Task: estimate the r2SCAN+rVV10 result for Sr4SiP4 (space group P4_2/nmc) (at a temperature of 600 K).
Answer: percentage ratio of third-order to harmonic forces under classical thermal sampling 27, percent of heat-carrying phonon scattering due to four-phonon processes 8 and percentage contribution of tunneling to thermal conductivity 10

Task: estimate the HSE result for ordered Mg0.2Hg0.8Te (space group I-4).
Answer: calculated E_gap 0.58 eV

Q: What does r2SCAN+rVV10 give for InSCl (space group P2_1/c)?
A: The Bader partial charge averaged over In sites is 1.50 e, the Bader partial charge averaged over S sites is -0.84 e and the Bader partial charge averaged over Cl sites is -0.65 e.

Q: What does r2SCAN+rVV10 give for a film of Pt2Ge(10-10) [P-62m] on BaNiF6(10-10) [R-3m]?
A: The shortest distance across the interface is 1.83 Å and the interface dipole potential is -2.12 eV.